First-principles data

r2SCAN+U predicts that tetragonal PuNaRb2OF5 in I4mm has a magnitude of the Na quadrupole coupling constant of 0.204 MHz, a position of the highest-frequency peak in the sodium NQR spectrum of 0.103 MHz, a principal EFG component Vzz at the O site of -1.61 ×10²¹ V/m², a (Vxx − Vyy)/Vzz at the O site of 0.82, a magnitude of the O quadrupole coupling constant of 0.995 MHz and a position of the highest-frequency peak in the oxygen NQR spectrum of 0.271 MHz.
r2SCAN+U predicts that orthorhombic CuHo2BaO5 in Pnma has a magnitude of the Cu quadrupole coupling constant of 72.1 MHz and a position of the highest-frequency peak in the copper NQR spectrum of 36.0 MHz.
r²SCAN predicts that tetragonal Zn4Cu4Ni in I4/mmm has a magnitude of the Cu quadrupole coupling constant of 9.93 MHz, a position of the highest-frequency peak in the copper NQR spectrum of 4.98 MHz, a principal EFG component Vzz at the Zn site of 0.36 ×10²¹ V/m², a (Vxx − Vyy)/Vzz at the Zn site of 0.53, a magnitude of the Zn quadrupole coupling constant of 1.05 MHz and a position of the highest-frequency peak in the zinc NQR spectrum of 0.300 MHz.
r2SCAN+U predicts that monoclinic ScMnBi2O6 in C2/c has a magnitude of the Mn quadrupole coupling constant of 17.5 MHz, a position of the highest-frequency peak in the manganese NQR spectrum of 5.05 MHz, a principal EFG component Vzz at the Sc site of -3.16 ×10²¹ V/m², a (Vxx − Vyy)/Vzz at the Sc site of 0.74, a magnitude of the Sc quadrupole coupling constant of 16.8 MHz and a position of the highest-frequency peak in the scandium NQR spectrum of 3.40 MHz.
r²SCAN gives BaCuAlP2 in Cmme a magnitude of the Cu quadrupole coupling constant of 59.6 MHz, a position of the highest-frequency peak in the copper NQR spectrum of 31.0 MHz, a principal EFG component Vzz at the Al site of 0.99 ×10²¹ V/m², a (Vxx − Vyy)/Vzz at the Al site of 0.32, a magnitude of the Al quadrupole coupling constant of 3.51 MHz and a position of the highest-frequency peak in the aluminum NQR spectrum of 1.03 MHz.
r²SCAN gives orthorhombic SrBaSi4 in C2221 a magnitude of the Sr quadrupole coupling constant of 18.2 MHz and a position of the highest-frequency peak in the strontium NQR spectrum of 3.03 MHz.
r²SCAN gives tetragonal Ru2VNb5 in I4/mmm a magnitude of the Ru quadrupole coupling constant of 82.9 MHz and a position of the highest-frequency peak in the ruthenium NQR spectrum of 24.2 MHz.
r²SCAN gives trigonal AlCr7VTa3 in P3m1 a magnitude of the Al quadrupole coupling constant of 0.845 MHz and a position of the highest-frequency peak in the aluminum NQR spectrum of 0.253 MHz.
r2SCAN+rVV10 predicts that monoclinic LiBr·2H2O in P21/c has a magnitude of the Br quadrupole coupling constant of 12.7 MHz and a position of the highest-frequency peak in the bromine NQR spectrum of 6.75 MHz.
r²SCAN gives orthorhombic Ga2Ni8B in Immm a magnitude of the B quadrupole coupling constant of 1.34 MHz and a position of the highest-frequency peak in the boron NQR spectrum of 0.672 MHz.
r²SCAN gives Ba2NiCuIn6 in R-3m a magnitude of the Ni quadrupole coupling constant of 7.74 MHz, a position of the highest-frequency peak in the nickel NQR spectrum of 3.87 MHz, a principal EFG component Vzz at the Cu site of 1.04 ×10²¹ V/m², a (Vxx − Vyy)/Vzz at the Cu site of 0.00, a magnitude of the Cu quadrupole coupling constant of 5.55 MHz and a position of the highest-frequency peak in the copper NQR spectrum of 2.78 MHz.
r2SCAN+rVV10 gives BaAg2BiAs in P4/nmm a magnitude of the Bi quadrupole coupling constant of 581 MHz, a position of the highest-frequency peak in the bismuth NQR spectrum of 96.8 MHz, a principal EFG component Vzz at the As site of 5.06 ×10²¹ V/m², a (Vxx − Vyy)/Vzz at the As site of 0.00, a magnitude of the As quadrupole coupling constant of 38.1 MHz and a position of the highest-frequency peak in the arsenic NQR spectrum of 19.0 MHz.
r2SCAN+rVV10 gives monoclinic ZnKCsCl4 in P21/m a magnitude of the K quadrupole coupling constant of 1.83 MHz, a position of the highest-frequency peak in the potassium NQR spectrum of 1.04 MHz, a principal EFG component Vzz at the Zn site of 1.41 ×10²¹ V/m², a (Vxx − Vyy)/Vzz at the Zn site of 0.57, a magnitude of the Zn quadrupole coupling constant of 4.17 MHz and a position of the highest-frequency peak in the zinc NQR spectrum of 1.18 MHz.
r²SCAN gives orthorhombic BiAg2AsS4 in Imma a magnitude of the As quadrupole coupling constant of 1.20 MHz and a position of the highest-frequency peak in the arsenic NQR spectrum of 0.630 MHz.
r²SCAN gives orthorhombic Pt3VTa2 in Pmma a magnitude of the V quadrupole coupling constant of 2.21 MHz and a position of the highest-frequency peak in the vanadium NQR spectrum of 0.432 MHz.
r²SCAN predicts that rhombohedral GaAu2Sb in R3m has a magnitude of the Sb quadrupole coupling constant of 31.4 MHz and a position of the highest-frequency peak in the antimony NQR spectrum of 9.42 MHz.